First-principles data

Mg$_{2}$SnPbS$_{2}$Se$_{2}$ in Cm, #8 / PBE0-1/3 / calculated band gap 2.51 eV
α-SnS in Pnma, #62, biaxially strained by -1.5% in the (001) plane / GGA-PBEsol / calculated band gap 0.47 eV; vs experiment: unstrained SnS (orthorhombic, Pnma): band gap 1.11 eV (single crystal, 77 K, indirect, optical absorption)
C11H12FIN4O3 in P1 / HSE / calculated band gap 3.86 eV
Ca2Ag3InAl4 in P-4m2 / r²SCAN / calculated band gap 0.00 eV
ErK3Se6Sm2 in C2/m / HSE (remark: 4f levels left out) / calculated band gap 2.67 eV
MgAm2VO6 in C2/m / HSE / calculated band gap 2.23 eV
BaMn$_{2}$Te$_{2}$S in Pmmn, #59 / HSE / calculated band gap 2.96 eV
anatase HfO$_{2}$ in I4$_{1}$/amd, #141, -2% strain applied along the [001] axis / HSE / calculated band gap 5.98 eV; vs experiment: unstrained HfO2 (phase not stated): band gap 5.65 eV (300 K)